Simulation summary

crystal, space group, case, method, remark, formation energy with Fermi level in mid gap [eV]
Ca9CdO10, No. 12, "point defect H_i, growth conditions most conducive to defect formation", r²SCAN with HSE06 band edges, -, 1.33
BaSr2O3, No. 71, "point defect V_Ba, growth conditions most conducive to defect formation", r²SCAN with HSE06 band edges, -, 0.30
1T-hafnium disulphide, No. 164, "point defect Nb_Hf, growth conditions most conducive to defect formation", r²SCAN+rVV10 with HSE06 band edges, -, 0.74
NaNdTiO4, P4/nmm, "Mg on Na's site, in the growth that favours it most", r²SCAN with HSE06 band edges, "further charges may be stable; The perfect crystal gains by a distortion that a defect or a carrier set off in another calculation, so it is probably unstable at 0 K, and these numbers are for the undistorted form", -0.60
Cu3Ga3SiSe8, No. 81, "point defect N_Se, 4h site at (0.25, 0.25, 0.39), under the most favorable growth conditions for the defect", r²SCAN with HSE06 band edges, further charges may be stable, 2.15
ordered Sb2Se0.75S2.25, No. 2, "point defect S_i, growth conditions most conducive to defect formation", r²SCAN+rVV10 with HSE06 band edges, further charges may be stable, 0.84
rhombohedral double perovskite Ba2BiSbO6, -, "point defect K_Ba, growth conditions most conducive to defect formation", r²SCAN with HSE06 band edges, -, -0.57
Cd2ZnTe2Se, No. 36, "point defect Li_Cd, growth conditions most conducive to defect formation", r²SCAN+rVV10 with HSE06 band edges, -, 0.15